{"compound": "KW2O6 (potassium tungsten oxide)", "space_group": "Cmmm", "method": "DFT-r2SCAN", "unit cell volume (18 atoms) [Å³]": 260.1}
{"compound": "WAs (tungsten arsenide)", "space_group": "I4_1md", "method": "DFT-PBEsol", "unit cell volume [Å³]": 128.3, "number of atoms in the cell": 8}
{"compound": "KCu2Se2", "space_group": "I4/mmm", "method": "SevenNet-0 (machine-learned potential)", "unit cell volume (Z = 2) [Å³]": 217.2, "volume per atom [Å³]": 21.72}
{"compound": "intermetallic Sc5RhGa4", "space_group": "P4/mmm", "method": "DFT-r2SCAN", "unit cell volume (Z = 1) [Å³]": 182.4}
{"compound": "NaScW2O8 (sodium scandium tungsten oxide)", "space_group": "P-3m1", "method": "DFT-r2SCAN", "unit cell volume [Å³]": 187.3, "number of atoms in the cell": 12}
{"compound": "NaIn4Br5 (sodium indium bromide)", "space_group": "Cmcm", "method": "r2SCAN+rVV10", "unit cell volume [Å³]": 1254, "number of atoms in the cell": 40}
{"compound": "intermetallic SrCaRh3Mg", "space_group": "R3m", "method": "PET-OMat-S (machine-learned potential)", "unit cell volume (hexagonal axes, 18 atoms) [Å³]": 356.5, "volume per atom [Å³]": 19.80}
{"compound": "Ca3Ga2Hf2SiO12", "space_group": "I4_1/acd", "method": "DFT-HSE06", "unit cell volume (Z = 8) [Å³]": 1981, "volume per atom [Å³]": 12.38}
{"compound": "Mo3SnS8 (molybdenum tin sulfide)", "space_group": "Pmm2", "method": "PBE+D3(BJ)", "unit cell volume (Z = 1) [Å³]": 222.4, "volume per atom [Å³]": 18.53}
{"compound": "La2Co9Si", "space_group": "Immm", "method": "DFT-r2SCAN", "unit cell volume (Z = 2) [Å³]": 353.8}
{"compound": "Mn2Ga2Si (manganese gallium silicide)", "space_group": "P-3m1", "method": "DFT-r2SCAN", "remark": "doubtful", "unit cell volume [Å³]": 72.71, "number of atoms in the cell": 5, "volume per atom [Å³]": 14.54}
{"compound": "LaBiO2Te", "space_group": "P21/m", "method": "DFT-PBEsol", "unit cell volume [Å³]": 226.1, "number of formula units Z": 2}